DFT results

LDA gives a (110)-oriented surface of Ba2MgSr (P4mm) (d_slab = 6.0 Å) a work function φ of 1.14 eV.
r²SCAN gives Al3HfTi2 (Cmmm) an absolute value of the spin moment μS at the Ti site (SOC included) of 0.49 Bohr magnetons.